DFT results

compound  space group  theory  result
MgScHf2N4  Imma, #74  r²SCAN  imaginary part of the interband dielectric function at 3 eV 0.65; imaginary part of the interband dielectric function at 5 eV 3.6
BaAu2Ga  Pnma, #62  r²SCAN  imaginary part of the interband dielectric function at 3 eV 11; imaginary part of the interband dielectric function at 5 eV 6.0
CoS  P4/nmm, #129  r²SCAN+rVV10  imaginary part of the interband dielectric function at 3 eV 8.6; imaginary part of the interband dielectric function at 5 eV 2.2
ScInSn2  P4/mmm, #123  r²SCAN  imaginary part of the interband dielectric function at 0.5 eV 85; imaginary part of the interband dielectric function at 0.75 eV 59; imaginary part of the interband dielectric function at 1 eV 44; imaginary part of the interband dielectric function at 1.25 eV 42; imaginary part of the interband dielectric function at 1.5 eV 36; imaginary part of the interband dielectric function at 2 eV 24
FePd3Pt4  I4/mmm, #139  r²SCAN  imaginary part of the interband dielectric function at 0.5 eV 118; imaginary part of the interband dielectric function at 0.75 eV 86; imaginary part of the interband dielectric function at 1 eV 74; imaginary part of the interband dielectric function at 1.25 eV 52; imaginary part of the interband dielectric function at 1.5 eV 38; imaginary part of the interband dielectric function at 2 eV 24
TaCrMn4  F-43m, #216  r²SCAN  imaginary part of the interband dielectric function at 3 eV 20; imaginary part of the interband dielectric function at 5 eV 10
Sr4Bi2N  I4/mmm, #139  r²SCAN+rVV10  imaginary part of the interband dielectric function at 0.5 eV 23; imaginary part of the interband dielectric function at 0.75 eV 7.3; imaginary part of the interband dielectric function at 1 eV 6.5; imaginary part of the interband dielectric function at 1.25 eV 8.2; imaginary part of the interband dielectric function at 1.5 eV 0.62; imaginary part of the interband dielectric function at 2 eV 0.40
Y3Ru2Ga4  C2/m  r²SCAN  imaginary part of the interband dielectric function at 3 eV 11; imaginary part of the interband dielectric function at 5 eV 7.4